DFT (r2SCAN) predicts that FePd₆Ag (space group P4/mmm) has a B_0 of 170 GPa.
PET-OMat-S (machine-learned potential) gives Mg₃Zn₂S₂Te₃ (space group Imm2) a B_0 of 44 GPa.
DFT (r2SCAN) predicts that Sc₂Mg₁₂N₃ (space group R3̄m) has a B_0 of 59 GPa.
hybrid DFT (HSE06) gives BaHfP₂ (space group R3̄m) a B_0 of 77 GPa.
DFT-PBEsol predicts that Zr3Mg2 (space group R-3m) has a B_0 of 78 GPa.
DFT (r2SCAN) predicts that BaPdO(AsO₄) (space group C2/c) has a B_0 of 67 GPa.
DFT (r2SCAN) gives Y₂Ir₄CuGa₃ (space group P4̄m2) a B_0 of 158 GPa.
DFT (r2SCAN) predicts that Ba₂AgZn₆Al (space group C2/m) has a B_0 of 48 GPa.
DFT (r2SCAN) gives Nb₂Ru₃Si₂ (space group R3m) a B_0 of 237 GPa.
DFT (r2SCAN) gives Mg₈SnBi₂ (space group C2/m) a B_0 of 40 GPa.
DFT-PBEsol predicts that RuCu₃Al₄ (space group P4/mmm) has a B_0 of 150 GPa.
DFT (r2SCAN) gives Ti₉Ga₂Al (space group P4/mmm) a B_0 of 112 GPa.
DFT (r2SCAN) gives Nb₆CoAl₂ (space group P6̄2m) a B_0 of 177 GPa.
DFT (r2SCAN) predicts that Ni3Cu (space group Pmmn) has a B_0 of 205 GPa.
DFT (r2SCAN) predicts that BiF3 (space group Pnma) has a B_0 of 62 GPa.
DFT (r2SCAN) gives Y₃SnH₄ (space group P4/mmm) a B_0 of 78 GPa.
DFT (r2SCAN) predicts that Ba₂Zn₃Ga (space group Cm) has a B_0 of 30 GPa.
DFT (r2SCAN) gives HfTiSi2 (space group Pmn21) a B_0 of 157 GPa.
DFT (r2SCAN) gives NASICON-type RbHf₂(PO₄)₃ a B_0 of 128 GPa.
DFT-PBEsol predicts that NpAl₂ (space group P6/mmm) has a B_0 of 87 GPa.
DFT-PBEsol predicts that LiTcF₆ (space group Fm3̄m) has a B_0 of 33 GPa.
DFT (r2SCAN) predicts that BaAg2GeF8 (space group P2/m) has a B_0 of 41 GPa.
DFT-PBEsol predicts that Zr₅W₂ (space group R3̄m) (remark: doubtful: the cells may differ in a second way, such as a distortion that only some of them made, so their differences needn't come from the stated change) has a B_0 of 118 GPa.
DFT (r2SCAN) predicts that Ni₂Co₂SeS₇ (space group P1) has a B_0 of 101 GPa.